Computed values

Formula & Space group & Functional & Remark & Result \\
\hline
Ti$_3$SnO$_8$ & Pmma, no. 51 & r2SCAN+U & - & unit cell volume (Z = 2) 288.5 Å³ \\
hexagonal YAlO3 & P63/mmc & optB86b-vdW & - & volume of the unit cell 118.3 Å³; number of atoms in the cell 10 \\
Ta4AlC3 & P63/mmc & SCAN & - & unit cell volume 200.6 Å³; number of formula units Z 2 \\
BaSrPo2 & P4/mmm & DFT (PBEsol) & - & cell volume 166.6 Å³; number of formula units Z 1 \\
BiAs$_3$SeTe$_5$ & Cm, no. 8 & r2SCAN+D3(BJ) & - & volume of the conventional unit cell (Z = 2) 589.5 Å³ \\
La$_2$CrAlO$_6$ & P4/mmm, no. 123 & r2SCAN+rVV10 & not the ground state & cell volume V (10 atoms) 111.6 Å³; volume per atom 11.16 Å³ \\
BaSrCu4 & P6/mmm & r2SCAN meta-GGA & - & volume of the conventional unit cell 138.8 Å³; number of atoms in the cell 6 \\
Sr$_2$Ag$_5$Ga$_4$ & Fmmm, no. 69 & r2SCAN meta-GGA & - & cell volume V 957.9 Å³; number of atoms in the cell 44 \\
Al$_2$C & P6$_3$/mmc, no. 194 & HSE06 hybrid DFT & - & cell volume V 78.32 Å³; number of atoms in the cell 6 \\
NbTaRuCo$_5$ & Pmm2, no. 25 & DFT (PBEsol) & - & conventional cell volume (8 atoms) 96.20 Å³ \\
ordered In$_{0.5}$Ga$_{0.5}$S$_{0.5}$Te$_{0.5}$ & Fmmm, no. 69 & r2SCAN meta-GGA & - & volume of the unit cell (32 atoms) 889.9 Å³; volume per atom 27.81 Å³ \\
RbHTe & P$\bar{3}$m1, no. 164 & r2SCAN meta-GGA & - & volume of the unit cell (Z = 2) 216.8 Å³ \\
Ti7Al6 & I4/mmm & r2SCAN meta-GGA & - & cell volume V (26 atoms) 421.7 Å³ \\
K$_2$AlInTe$_4$ & I$\bar{4}$2m, no. 121 & BEEF-vdW & - & cell volume V 570.2 Å³; number of formula units Z 2; volume per atom 35.64 Å³ \\
TaMoC2 & P-6m2 & r2SCAN meta-GGA & - & volume of the unit cell 43.55 Å³; number of atoms in the cell 4; volume per atom 10.89 Å³ \\
Ac$_4$AsP$_3$ & Pm$\bar{3}$m, no. 221 & r2SCAN+rVV10 & - & volume of the unit cell 252.8 Å³; number of formula units Z 1 \\
VO & R$\bar{3}$m, no. 166 & TM & - & unit-cell volume (hexagonal axes) 53.12 Å³; number of formula units Z 3 \\
cubic GaMo$_4$S$_8$ & - & OFR2 & - & cell volume V 919.4 Å³; number of formula units Z 4 \\
RuRh$_2$Al$_3$ & P$\bar{3}$m1, no. 164 & r2SCAN meta-GGA & - & cell volume (Z = 1) 78.96 Å³ \\
Na$_2$Li$_2$NpO$_4$ & C2/m, no. 12 & r2SCAN meta-GGA & - & unit cell volume (18 atoms) 239.2 Å³ \\
BiSbSeTe$_2$ & Imm2, no. 44 & r2SCAN meta-GGA & - & cell volume V 624.3 Å³; number of atoms in the cell 20; volume per atom 31.21 Å³ \\
Sn$_2$GeC & P$\bar{4}$m2, no. 115 & vdW-DF2 & - & cell volume (4 atoms) 103.5 Å³; volume per atom 25.86 Å³ \\
LaHfAs & P4/nmm & DFT (PBEsol) & - & unit-cell volume 141.4 Å³; number of atoms in the cell 6; volume per atom 23.56 Å³ \\
ZrWIr$_6$ & P4/mmm, no. 123 & r2SCAN+rVV10 & - & unit-cell volume (8 atoms) 119.4 Å³; volume per atom 14.92 Å³ \\